DFT results

GeSb2Se4 [R-3m] by r²SCAN+rVV10 -> Sb quadrupolar coupling magnitude 18.5 MHz, highest NQR transition frequency for Sb 5.56 MHz